DFT results

We ran r2SCAN meta-GGA on ordered In₀.₂Ga₀.₆Al₀.₂ (space group C2/m) and found that its maximum ρλ over the transport axes is 14.2 ×10⁻¹⁶ Ω m². When Ge₂SbSe₃Y₆ (space group C2/m) is calculated with r2SCAN+rVV10, the maximum ρλ over the transport axes is 43.4 ×10⁻¹⁶ Ω m². When Ca₂GaPt₃Si₄ (space group P-4m2) is calculated with r2SCAN meta-GGA, the maximum ρλ over the transport axes is 22.2 ×10⁻¹⁶ Ω m². When In₂LaMg₄ (space group P4₂/mnm) is calculated with r2SCAN meta-GGA, the maximum ρλ over the transport axes is 20.6 ×10⁻¹⁶ Ω m². We ran r2SCAN meta-GGA on AlGaNi₄Zr₂ (space group P-3m1) and found that its maximum ρλ over the transport axes is 14.5 ×10⁻¹⁶ Ω m². We ran r2SCAN meta-GGA on AlNiRhY₂ (space group Imm2) and found that its maximum ρλ over the transport axes is 23.8 ×10⁻¹⁶ Ω m². We ran r2SCAN meta-GGA on HfZrAg2Ge4 (space group P4mm) and found that its maximum ρλ over the transport axes is 22.0 ×10⁻¹⁶ Ω m². We ran r2SCAN meta-GGA on Co₅FeTi₆ (space group Cmmm) and found that its maximum ρλ over the transport axes is 12.6 ×10⁻¹⁶ Ω m² and its transport spin polarisation is 47 %. When Sc6Sb5Se (space group C2/m) is calculated with r2SCAN meta-GGA, the maximum ρλ over the transport axes is 35.4 ×10⁻¹⁶ Ω m². When AgCo₃Pd₂Se₈ (space group R3m) is calculated with r2SCAN meta-GGA, the maximum ρλ over the transport axes is 26.7 ×10⁻¹⁶ Ω m². We ran r2SCAN meta-GGA on Au₄Si₂Y₃ (space group C2/m) and found that its maximum ρλ over the transport axes is 38.0 ×10⁻¹⁶ Ω m². When AlCu₂Sc₆ (space group Immm) is calculated with r2SCAN meta-GGA, the maximum ρλ over the transport axes is 44.6 ×10⁻¹⁶ Ω m² and the transport spin polarisation is 11 %.